We ran r2SCAN on TlNi3S3 (R-3) and found that its unit cell volume (hexagonal axes, 42 atoms) is 786.2 Å³.